Simulation summary

* LaSb2Zn (P4/nmm, no. 129): r2SCAN magnetic moment 0.00 μB per atom
* CdPu2Ru (P4/mmm, no. 123): PBE magnetic moment 1.12 μB per atom
* RbAlO2 (P41212): PBE crystal density 3.71 g/cm³, cohesive energy 5.12 eV/atom
* BiLuO8Ta2 (C2, no. 5): r2SCAN crystal density 9.68 g/cm³, E_hull (compound itself excluded from the hull) 35 meV per atom, cohesive energy 6.71 eV/atom
* CuPtZr4 (I422, no. 97): r2SCAN formation enthalpy -0.48 eV/atom
* Cs2HfTe3 (Cmcm, no. 63): r²SCAN+rVV10 volume per atom 51.2 A^3/atom
* In3N2P (P3m1): PBE (remark: doubtful: it includes the strain energy of another functional's geometry) formation enthalpy 0.13 eV/atom
* BrF3Na4 (Pm-3m, no. 221): PBEsol crystal density 2.804 g/cm³, average nearest-neighbor distance ⟨d_NN⟩ 2.568 Å, unit cell dimension a 5.136 Å, average distance d_avg from F to the 6 nearest atoms 2.568 Å, average distance d_avg from Br to the 6 nearest atoms 2.568 Å
* ordered ScSe0.25S0.75 (Pm-3m, no. 221): PBEsol bulk modulus B 106 GPa
* CoKO2 (P4/nmm, no. 129): r²SCAN+U crystal density 3.78 g/cm³, E_hull (compound itself excluded from the hull) -36 meV per atom [lab value: density 3.65 g/cm³ (tetragonal, powder, directly measured, not X-ray density)]
* Br10K3Mo2O (I4/mmm, no. 139): PBEsol (remark: doubtful) DOS near E_F (about ±0.4 eV) 0.296 states/eV per atom, degree of spin polarisation around E_F 70.88 %
* TaNbN2 (Pmm2): LDA softest optical mode frequency at q = 0 (negative if unstable) 211.2 cm-1
* InGaAlN3 (P3m1), -2.4% biaxial strain in the (0001) plane: RPBE computed band gap E_g 0.89 eV
* rock salt HfN (Fm-3m, no. 225), under uniaxial strain of +1% in the [001] direction: PBEsol bulk resistivity at room temperature 11.6 uOhm cm [lab value: unstrained HfN (Fm-3m): resistivity 32 μΩ cm (300 K)]
* BiLiO6Te2 (Pc, no. 7): r2SCAN magnetic moment 0.00 μB per atom
* Cl6Cs2KLu (Fm-3m, no. 225): PBE magnetic moment 0.00 μB per atom
* PdCl3 (Immm): r²SCAN+rVV10 transparency bandwidth above the lowest plasmon energy 2.64 eV, energy width of the hyperbolic regime 1.65 eV, C* (CIE L*C*h) 8, CIE L* 72, a* (redness/greenness) 6, b* (yellowness/blueness) 4
* Br2FMo (C2/m, no. 12): r²SCAN+rVV10 crystal density 4.94 g/cm³, E_hull (compound itself excluded from the hull) -2 meV per atom, cohesive energy 3.84 eV/atom
* scheelite-type BaMoO4, under 12 GPa pressure: PBEsol (remark: doubtful) hole effective mass (harmonic mean over directions) 2.707 m_0
* As2Cd3O8 (R-3m, no. 166): r2SCAN elastic shear modulus 39 GPa, Young's modulus 105 GPa
* Cl4MnRb (Pm, no. 6): PBE highest magnetic moment on any atom 3.78 Bohr magnetons, spontaneous magnetization 0.27 T, energetic preference for ferromagnetism over the lowest-lying alternative ordering 4 meV per magnetic atom
* HfTaN2 (P-6m2): WC formation enthalpy -1.78 eV/atom
* As3Ca2CuMn2 (P63/mmc, no. 194): r2SCAN crystal density 4.76 g/cm³, E_hull (compound itself excluded from the hull) 1 meV per atom, cohesive energy 3.82 eV/atom
* Br2HLu (P63/mmc, no. 194): r²SCAN+rVV10 crystal density 6.67 g/cm³, E_hull (compound itself excluded from the hull) -33 meV per atom, cohesive energy 4.14 eV/atom